First-principles data

tetragonal Al2W (space group #139)
functional: r2SCAN
formation energy from the elements: 0.0 eV per atom